Simulation summary

r²SCAN gives Ni2TaSi (Imm2) a density ρ of 10.81 g/cm³, an energy above the lowest-energy combination of other phases of 100 meV per atom, an E_coh per atom of 6.01 eV per atom and a Fermi-level density of states of 0.60 per eV per atom.
r2SCAN+rVV10 gives a-As24Ge9Sb21Se46 (remark: a learned potential made the glass) a density ρ of 4.858 g/cm³, a Young's modulus of elasticity of 20.394 GPa, a mean coordination number (MCN) of 2.677, a mean bond length of 2.537 Å and an energy of formation of -0.090 eV per atom.
r²SCAN gives La3NiAu (C2/m) a density ρ of 7.92 g/cm³.
r²SCAN predicts that MoTc2C2 (P63/mmc) has a density ρ of 9.61 g/cm³, an energy above the lowest-energy combination of other phases of 25 meV per atom, an E_coh per atom of 6.77 eV per atom and a Fermi-level density of states of 0.34 per eV per atom.
r2SCAN+rVV10 gives a-Zr0.51Nb0.49O2.245 (remark: a learned potential made the glass) a density ρ of 5.009 g/cm³, a Young's modulus of elasticity of 108.029 GPa, an average coordination number of the cations of 6.245, a mean bond length of 2.068 Å and an energy of formation of -3.236 eV per atom.
r²SCAN predicts that ordered Li2Hf0.75Ti0.25N2 (Pm) has a density ρ of 6.47 g/cm³, an energy above the lowest-energy combination of other phases of 17 meV per atom and an E_coh per atom of 5.05 eV per atom.
r²SCAN predicts that IrSiP3 (Pc) has a density ρ of 6.52 g/cm³, an energy above the lowest-energy combination of other phases of 73 meV per atom and an E_coh per atom of 4.96 eV per atom.
r²SCAN gives BaLaCu2As2 (P-3m1) a density ρ of 6.593 g/cm³, a mean distance to the closest neighbouring atom of 2.723 Å, a unit-cell edge length a of 4.225 Å, a unit cell dimension c of 9.012 Å and a mean distance between the copper site and the 3 closest atoms of 2.442 Å.
r²SCAN gives amorphous Ni68Si27W5 alloy (remark: a learned potential made the glass; some cells are partly ordered) a density ρ of 8.44 g/cm³.
r²SCAN gives LaCuSe2 (P21/c) a density ρ of 6.40 g/cm³, an energy above the lowest-energy combination of other phases of -17 meV per atom and an E_coh per atom of 4.76 eV per atom. As measured, LaCuSe2 (P21/c) has a density of 6.65 g/cm³ (monoclinic, X-ray).
r²SCAN predicts that Ca2IrH5 (I4mm) has a density ρ of 4.882 g/cm³, a mean distance to the closest neighbouring atom of 1.897 Å, a unit-cell edge length a of 5.036 Å, a unit cell dimension c of 7.441 Å and a mean distance between the calcium site and the 10 closest atoms of 2.566 Å. Experiment gives Ca2IrH5 (fluorite-type metal lattice, Fm-3m) a density of 4.8 g/cm³.
SCAN predicts that CuGe3Si (P-3m1) has a density ρ of 5.21 g/cm³ and a Fermi-level density of states of 0.09 per eV per atom.
r²SCAN gives KTlMgSnO4 (R3c) a density ρ of 5.30 g/cm³, an energy above the lowest-energy combination of other phases of 107 meV per atom and an E_coh per atom of 4.21 eV per atom.
r2SCAN+rVV10 gives ordered AlSb0.5As0.5 (I-42d) a density ρ of 4.04 g/cm³, an energy above the lowest-energy combination of other phases of 18 meV per atom and an E_coh per atom of 3.74 eV per atom.
r2SCAN+rVV10 gives LaLuTe6 (Amm2) a density ρ of 7.30 g/cm³, an energy above the lowest-energy combination of other phases of 28 meV per atom, an E_coh per atom of 4.06 eV per atom and a Fermi-level density of states of 0.20 per eV per atom.
r²SCAN gives La3AuO6 (P21/c) a density ρ of 7.02 g/cm³, an energy above the lowest-energy combination of other phases of 127 meV per atom and an E_coh per atom of 6.00 eV per atom.
r2SCAN+rVV10 gives Cu2GeSeS2 (Imm2) a density ρ of 4.97 g/cm³, an energy above the lowest-energy combination of other phases of 2 meV per atom and an E_coh per atom of 3.91 eV per atom.
a learned potential predicts that a-Si0.85Y0.15OxNy (N/(N+O) = 0.26) has a density ρ of 2.924 g/cm³, a number density n of 74.888 atoms/nm³ and an average coordination number of the cations of 4.324.
r2SCAN+rVV10 predicts that ordered Mg0.5Zn0.5S (Pna21) has a density ρ of 3.05 g/cm³, an energy above the lowest-energy combination of other phases of 38 meV per atom and an E_coh per atom of 3.71 eV per atom.
r2SCAN+rVV10 gives Ir2WO7 (P21) a density ρ of 10.26 g/cm³, an energy above the lowest-energy combination of other phases of 32 meV per atom, an E_coh per atom of 5.85 eV per atom and a Fermi-level density of states of 0.31 per eV per atom.
r²SCAN predicts that Pt3B2 (R-3c) has a density ρ of 16.41 g/cm³, an E_coh per atom of 6.13 eV per atom and a Fermi-level density of states of 0.129 per eV per atom.
HSE06 predicts that Rb3Li3Zn2CdS6 (F222) has a density ρ of 3.452 g/cm³, a mean distance to the closest neighbouring atom of 2.625 Å, a unit-cell edge length a of 5.755 Å, a unit-cell parameter b of 13.78 Å, a unit cell dimension c of 17.29 Å and a mean bond length at the Cd site for 4-fold coordination of 2.557 Å.
r²SCAN predicts that CdPt2Se3 (P-3m1) has a density ρ of 9.67 g/cm³, an energy above the lowest-energy combination of other phases of 15 meV per atom, an E_coh per atom of 3.84 eV per atom and a Fermi-level density of states of 0.11 per eV per atom.
PBEsol gives ZnSe a density ρ of 5.348 g/cm³, a mean distance to the closest neighbouring atom of 2.442 Å, a unit-cell edge length a of 5.639 Å and a mean distance between the zinc site and the 4 closest atoms of 2.442 Å. Experiment gives ZnSe (F-43m) a density of 5.26 g/cm³ (cubic) and a = 5.66 Å (cF8).
r²SCAN predicts that Sc3Zr2Co4Pd6Al5 (I-4m2) has a density ρ of 7.15 g/cm³, an energy above the lowest-energy combination of other phases of 51 meV per atom, an E_coh per atom of 4.98 eV per atom and a Fermi-level density of states of 0.42 per eV per atom.
r2SCAN+rVV10 predicts that CsCu2F6 (I41/amd) has a density ρ of 4.75 g/cm³, an energy above the lowest-energy combination of other phases of -44 meV per atom, an E_coh per atom of 3.77 eV per atom and a Fermi-level density of states of 0.11 per eV per atom.
r²SCAN gives ThNiAg (P-62m) a density ρ of 11.02 g/cm³, an energy above the lowest-energy combination of other phases of 72 meV per atom, an E_coh per atom of 4.75 eV per atom and a Fermi-level density of states of 0.56 per eV per atom.
PBEsol predicts that VSe2 (P42/mnm) has a density ρ of 5.907 g/cm³, a mean distance to the closest neighbouring atom of 2.405 Å, a unit-cell edge length a of 5.975 Å, a unit cell dimension c of 3.290 Å and a mean distance between the selenium site and the 3 closest atoms of 2.427 Å.
r2SCAN+rVV10 gives a-Si0.74Ba0.26OxNy (N/(N+O) = 0.53) (remark: a learned potential made the glass) a density ρ of 3.641 g/cm³, a Young's modulus of elasticity of 91.113 GPa, an average coordination number of the cations of 4.818, a mean bond length of 2.152 Å and an energy of formation of -2.035 eV per atom.
r2SCAN+U predicts that Ba3ZnV4(PO4)8 (P1) has a density ρ of 3.69 g/cm³ and an energy above the lowest-energy combination of other phases of 27 meV per atom.
r2SCAN+U predicts that Lu4Cu4Mn3FeSc4O20 (Pm) has a density ρ of 6.17 g/cm³ and an energy above the lowest-energy combination of other phases of 25 meV per atom.
r²SCAN predicts that La2SnO (P4/nmm) has a density ρ of 6.42 g/cm³, an energy above the lowest-energy combination of other phases of -6 meV per atom, an E_coh per atom of 5.57 eV per atom and a Fermi-level density of states of 0.28 per eV per atom.